Computed values

According to PET-OMat-S (machine-learned potential), Mn₂Fe₃ (Fmmm) has a conventional cell volume of 226.0 Å³ and a number of formula units Z of 4.
According to r²SCAN+D3(BJ)-ATM+SOC, Cu₂ZnGeTe₄ (I4̄) has a conventional cell volume of 429.4 Å³ and a number of formula units Z of 2.
At the PET-MAD-S 1.6 (machine-learned potential) level, Ga₂BiSb (P4̄m2) shows a conventional cell volume (4 atoms) of 122.1 Å³.
At the SCAN+rVV10 level, Pd₃In₂ (I4/mmm) shows a conventional cell volume of 166.2 Å³ and a number of atoms in the cell of 10.
According to PET-OMat-S (machine-learned potential), AgZn5 (Cmmm) has a conventional cell volume of 184.9 Å³ and a number of formula units Z of 2.
At the r2SCAN level, CoNiB₂ (Pm) shows a conventional cell volume of 31.02 Å³ and a number of formula units Z of 1.
According to PBEsol, SrAg₂AlSe₄ (I222) has a conventional cell volume of 380.7 Å³, a number of formula units Z of 2 and a volume per atom of 23.80 Å³.
According to LDA, Ni₄SiGe₃ (P2₁/m) has a conventional cell volume of 199.8 Å³ and a number of formula units Z of 2.
According to LDA, Ge₇C (Cm) has a conventional cell volume of 302.7 Å³ and a number of atoms in the cell of 16.
According to r2SCAN, ZrOsSi (Pnma) has a conventional cell volume of 194.3 Å³ and a number of atoms in the cell of 12.
At the PBE level, NbN (P63mc) shows a conventional cell volume (4 atoms) of 52.99 Å³.
At the HSE06 level, BiSO₃F (P2₁/m) shows a conventional cell volume (Z = 2) of 211.9 Å³.
According to PET-OMat-S (machine-learned potential), L12 VRh₃ has a conventional cell volume of 54.89 Å³ and a number of atoms in the cell of 4.
According to SevenNet-0 (machine-learned potential), Bi2Se2Te (I4/mmm) (remark: doubtful: it relaxed to a cell whose proportions differ from the given one's by over 8%) has a conventional cell volume of 296.6 Å³ and a number of formula units Z of 2.
According to r2SCAN, Ga24OsB7N32 (P1) has a conventional cell volume (64 atoms) of 660.5 Å³ and a volume per atom of 10.32 Å³.
At the MACE-MPA-0 (machine-learned potential) level, Pd₂Ni₂GeSi₃ (Pm) shows a conventional cell volume of 110.6 Å³ and a number of atoms in the cell of 8.
According to GAM, LaGaWO6 (P312) has a conventional cell volume of 123.6 Å³ and a number of atoms in the cell of 9.
According to PET-OMat-S+D3(BJ) (machine-learned potential), HfTiO₄ (P4̄2₁m) has a conventional cell volume (12 atoms) of 138.1 Å³.
At the MACE-MPA-0 (machine-learned potential) level, TiAlO₃ (R3̄) shows a conventional cell volume (hexagonal axes, Z = 6) of 290.4 Å³.
According to r²SCAN+rVV10, Bi3MgO6 (R-3) has a conventional cell volume (hexagonal axes, 60 atoms) of 896.4 Å³.
According to revPBE, HfSi (Cmmm) has a conventional cell volume (Z = 2) of 71.78 Å³.
At the r²SCAN+rVV10 level, C₁₈H₂₆N₂O₂₀Yb₂ (P1̄) shows a conventional cell volume of 650.8 Å³, a number of atoms in the cell of 68 and a volume per atom of 9.570 Å³.
According to LDA, Al₂STe₂ (Imm2) has a conventional cell volume (Z = 2) of 272.5 Å³.
At the r²SCAN+rVV10 level, Rb₃LaEr₂Te₆ (C2/m) shows a conventional cell volume (Z = 2) of 900.5 Å³.